Simulation summary

Compound, Space group, Functional, Result
monoclinic SnBr4·5H2O, C2/c, r2SCAN+rVV10, average net Bader charge per Sn atom 2.07 e; average net Bader charge per O atom -1.26 e; average net Bader charge per H atom 0.64 e; average net Bader charge per Br atom -0.54 e
tetragonal TiPtCuAu, I-4m2, r2SCAN, Cu quadrupolar coupling magnitude 2.94 MHz; highest-frequency Cu NQR line 1.47 MHz
trigonal MoZnInF6, P312, PBEsol, bulk modulus K 36 GPa
monoclinic Cs2Na3LiF6, C2, r2SCAN, crystallographic density D_x 3.876 g/cm³; mean NN distance 2.244 angstrom; unit-cell edge length a 5.947 angstrom; b-axis length 11.08 angstrom; lattice parameter c 5.950 angstrom; lattice parameter β (conventional cell) 95.23 degrees
triclinic C13H12AgN3S2, P-1, r2SCAN+rVV10, ΔH_f 0.03 eV per atom
BaGeTeO6, P312, r2SCAN, frequency of the highest polar LO mode 734 cm⁻¹
trigonal CsGeBiI6, P312, PBEsol, frequency of the lowest Γ-point optical mode (negative values denote imaginary frequencies) 14.79 cm⁻¹; mean clamped-ion dielectric constant 4.707; direction-averaged n(0) 2.170
TaRu(101) (P4/mmm)/RuAl(100) (Pm-3m) junction, -, r2SCAN+rVV10, interface separation energy 5.81 J/m^2; shortest film–substrate distance 2.44 angstrom; ΔΦ (film relative to the substrate) 0.34 eV